Calculated properties

DFT (r2SCAN) run on ScMgLiTeO₆ (P1, No. 1) finished: volume of the unit cell = 225.8 Å³, number of atoms in the cell = 20, volume per atom = 11.29 Å³
DFT-PBEsol run on Ir₆WMoGe₈ (R3, No. 146) finished: unit cell volume (hexagonal axes) = 720.5 Å³, number of atoms in the cell = 48